| Compound | Symmetry | System | Method | Remark | Result |
|---|---|---|---|---|---|
| Sr15Pd5O24 | R32 | - | hybrid DFT (HSE06) | - | theoretical energy band gap 2.90 eV |
| monoclinic Y2Rh2In3 | C2/m | - | DFT (r2SCAN) | - | stiffness matrix element C46 -3.2 GPa |
| monoclinic LiAlSiGeO6 | P2 | +0.5% biaxial strain parallel to (010) | G0W0+BSE | - | binding energy Eb of the lowest-energy direct exciton 1.285 eV; lowest dipole-allowed exciton energy 6.884 eV; BSE refractive index at 589 nm 1.543 |
| trigonal HgZn5Se6 | P3m1 | - | PET-MAD-S 1.6+D3(BJ) (machine-learned potential) | - | lowest optical phonon frequency at Γ (imaginary shown as negative) 19.40 cm-1 |
| monoclinic SrInNbO5 | C2/c | - | DFT (r2SCAN) | - | E above hull 120 meV atom⁻¹; cohesive energy 5.76 eV/atom; mass density 5.21 g/cm3 |
| a-SiO2/(Al,Nb)Ox/a-HfO2 (Al:Nb = 75:25 in the interlayer) | - | - | DFT (r2SCAN) | a learned potential made the glass | ΔVT 0.291 V; thickness gain 2.31 Å; formation energy per cation from the crystalline oxide 0.300 eV |
| HfMnAl | Amm2 | - | DFT (r2SCAN) | - | partial DOS of Hf 5d states at EF per eV and Hf atom 0.77; partial DOS of Mn 3d states at EF per eV and Mn atom 0.64; partial DOS of Al 3p states at EF per eV and Al atom 0.20 |
| LaTiSnO6 | I-4 | - | SCAN | doubtful: it includes the strain energy of another functional's geometry | enthalpy of formation -2.65 eV/atom |
| amorphous Si0.41Al0.38Ca0.21O0.64N0.64 | - | - | r2SCAN+rVV10 | a learned potential made the glass | harmonic phonon specific heat at 100 K 0.225 J/(g K); harmonic phonon specific heat at 150 K 0.384 J/(g K); harmonic phonon specific heat at 200 K 0.522 J/(g K); harmonic phonon specific heat at 250 K 0.636 J/(g K); harmonic phonon specific heat at 300 K 0.728 J/(g K); harmonic phonon specific heat at 400 K 0.860 J/(g K) |
| orthorhombic LaCo2In5 | Immm | - | DFT (r2SCAN) | - | AFM ordering temperature (TN) 136 K; mean-field transition temperature TMF 199 K; magnon bandwidth 161 meV |
| tetragonal RuCuZn2 | P4/mmm | - | DFT (r2SCAN) | - | a 3.966 Å; c lattice constant 3.295 Å |
| monoclinic Tl3Tb2DySe6 | C2/m | - | hybrid DFT (HSE06) | 4f levels left out | theoretical energy band gap 1.71 eV |
| hexagonal RhInGe | P-62m | - | DFT (r2SCAN) | - | mean atoms-in-molecules (AIM) basin volume for Rh 18.7 Å3; mean atoms-in-molecules (AIM) basin volume for In 16.7 Å3; mean atoms-in-molecules (AIM) basin volume for Ge 16.3 Å3 |
| orthorhombic VCoAl | Cmcm | - | DFT (r2SCAN) | - | volume-normalised absorption cross-section of a small spherical particle in water over 400–700 nm 13 μm²/μm³; volume-normalised absorption cross-section of a small spherical particle in water over 700–1350 nm 3.8 μm²/μm³ |
| rhombohedral Y6MoO12 | R-3 | Mg substitutional on Y | r2SCAN with HSE06 band edges | further charges may be stable | E(+/−) - E_VBM 1.17 eV; E_CBM - E(+/−) 2.48 eV |
| PdSe2O5 | C2/c | (100) surface, ending in Se over 2 O, from the bulk band edges | hybrid DFT (HSE06) | - | surface electron affinity 3.60 eV |
| monoclinic BaSnO3 | P2_1/c | - | DFT (r2SCAN) | - | mean atoms-in-molecules (AIM) basin volume for Ba 22.7 Å3; mean atoms-in-molecules (AIM) basin volume for Sn 10.6 Å3; mean atoms-in-molecules (AIM) basin volume for O 14.1 Å3 |
| tetragonal Ni5Zn2GeB2 | P4/mbm | - | DFT (r2SCAN) | - | number of electrons in occupied 4p states per Ge atom 3.3; Ge 4p-band center vs. EF (occupied states) -4.77 eV; number of electrons in occupied 2p states per B atom 2.9; B 2p-band center vs. EF (occupied states) -5.08 eV |
| Ra2EuBiO6 | C2/m | - | DFT (r2SCAN) | - | enthalpy of formation -2.42 eV/atom |
| rhombohedral CdGa4As4Se | R3m | missing Cd atom, growth conditions most conducive to defect formation | r2SCAN with HSE06 band edges | further charges may be stable | defect formation energy at mid-gap 0.89 eV |
| Ba2CeMg2Bi4 | C2/m | - | r2SCAN+rVV10 | - | electronic density of states at the Fermi level N(EF) 0.17 per eV per atom |
| rhombohedral Rb3K2CuSb2 | R-3m | - | r2SCAN+rVV10 | - | electron effective mass in the ab plane 0.23 mₑ; me*[001] 0.21 mₑ |
| rhombohedral MnIn4SnS8 | R3m | temperature: 300 K | DFT (r2SCAN) | - | third-order force as a percentage of the second-order force for classical thermal displacements 20; 100 × τ_4ph⁻¹/τ_total⁻¹ for heat-carrying modes 6; off-diagonal contribution to lattice thermal conductivity in percent 10 |
| triclinic C17H13Cl2NO4 | P-1 | - | r2SCAN+rVV10 | - | V/N 10.3 Å³ per atom |
| ZrTa | P4/nmm | - | DFT (r2SCAN) | - | bare plasma frequency ωpl 5.53 eV; rms band velocity at the Fermi level 4.38 ×10⁵ m/s; ρλ 7.37 ×10⁻¹⁶ Ω m²; ħω_p,min 4.35 eV; largest principal plasma frequency 6.03 eV; ρ × λ (best axis) 6.12 ×10⁻¹⁶ Ω m² |
| cubic Ti3Mn3C | Fd-3m | - | DFT (r2SCAN) | - | mass density 5.63 g/cm3; cohesive energy 4.84 eV/atom; Fermi-level density of states 0.63 per eV per atom |
| orthorhombic CaHf2TeO8 | Cmmm | - | DFT (r2SCAN) | - | bulk elastic modulus 189 GPa |
| monoclinic GaP3O9(100) | P2_1/c | 2 O termination above Ga | DFT (r2SCAN) | - | theoretical electronic band gap of the surface 3.70 eV |
| monoclinic K2EuSi4O10F | P2_1/m | - | DFT (r2SCAN) | - | enthalpy of formation -3.02 eV/atom |
| trigonal LaPdSbO6(0001) | P-31c | a half layer of La termination above 3 O, from the bulk band edges | DFT (r2SCAN) | - | surface electron affinity 2.31 eV |
| hexagonal RbAu5 | P6/mmm | - | DFT (r2SCAN) | - | partial DOS of Au 5d states at EF per eV and Au atom 0.069 |
| monoclinic C4H8AgN3S | P2_1/m | - | r2SCAN+rVV10 | - | m*h,b 8.9 mₑ; mh* at 10° from [10−1] 11 mₑ; mh* at 11° from [101] 14 mₑ |